Simulation summary

According to PBE+D3(BJ), CdI2-type magnesium bromide has a cell volume V (3 atoms) of 78.91 Å³.
According to MS0, In3PdIr2 (P4/mmm) has a cell volume V of 100.1 Å³ and a number of atoms in the cell of 6.
According to LDA, ZrCo2Si2 (I4/mmm) has a cell volume V (10 atoms) of 128.9 Å³.
At the HSE06 level, Pd3MnLa2P4 (P-4m2) (remark: not the ground state; doubtful) shows a cell volume V (10 atoms) of 181.3 Å³.